Computed values

Q: What does r2SCAN meta-GGA give for Ba3(BO3)P in P63/mmc?
A: The shear modulus μ is 29.9 GPa, the Young's modulus (Y) is 74.7 GPa, the Poisson ratio is 0.25, the theoretical density is 4.65 g/cc, the bulk modulus −V(∂P/∂V) is 46.2 GPa and the AU is 0.50.